DFT results

formula; space group; case; theory; result
NaScSSe; No. 160; -; HSE06+BSE; lowest direct exciton binding energy 0.481 eV
La2PtCu; Pmc21; -; r2SCAN meta-GGA; cell volume per atom 25 Å3/atom
Pd2InGa intermetallic; No. 194; -; r2SCAN meta-GGA; "lightness in the CIE L*a*b* color space 80; CIELAB a* -1; colour coordinate b* 1; CIELAB chroma C* 1"
strontium chromium niobium oxide (Sr2CrNbO6); No. 225; (100) face, terminated by CrNbO4 over Sr2O2, from the bulk band edges; HSE06 hybrid DFT; surface electron affinity (EA) 2.6 eV
titanium cobalt arsenide (TiCoAs); No. 62; -; HSE06 hybrid DFT; density of electronic states g(E) within roughly 0.4 eV on either side of the Fermi level 0.252 states/eV per atom
Ti5PdPt2 intermetallic; No. 115; -; r2SCAN meta-GGA; "mean Ti Bader volume 11.0 Å³; mean Pd Bader volume 19.9 Å³; mean Pt Bader volume 25.1 Å³"
Ti2Cr intermetallic; No. 139; +3% equibiaxial strain in (001); SCAN; computed VBM–CBM gap 0.0 eV
HfS2(0001) (P-3m1) with a TbHg(110) (Pm-3m) overlayer; -; -; r2SCAN+rVV10; "shortest distance across the interface 2.65 Å; interfacial dipole -1.49 eV"